DFT results

LDA (VWN) predicts that rock-salt HfN [Fm-3m] has a mean density of states in a window of roughly ±0.4 eV centred on EF of 0.306 states/eV per atom.
vdW-DF2 gives orthorhombic Mg6ZnAl [Cmmm] (P4/mmm configuration) a mean density of states in a window of roughly ±0.4 eV centred on EF of 0.397 states/eV per atom.
DFT-r2SCAN predicts that monoclinic Zr10PdPt [C2/m] has a mean density of states in a window of roughly ±0.4 eV centred on EF of 1.143 states/eV per atom.
BEEF-vdW predicts that tetragonal NiCo2O4 [I4_1/amd] has a mean density of states in a window of roughly ±0.4 eV centred on EF of 0.515 states/eV per atom, a spin polarisation in the vicinity of the Fermi level of -72.37 % and a largest local magnetic moment (spin contribution) of 1.326 μ_B.